Ca5VP4 in C2/m, no. 12 by r²SCAN -> formation energy -1.21 eV per atom
Nb2Mo3O14 in Imm2, no. 44 by r²SCAN+rVV10 -> formation energy -2.37 eV per atom